Calculated properties

We ran r²SCAN on Ba3STe2 in P-3m1 and found that its V/N is 40 Å³ per atom.

When Mg2NbRh3 in P4/mmm is calculated with r²SCAN, the ε_1 at 633 nm is 1.2 and the dielectric loss factor ε″ at 633 nm wavelength is 17.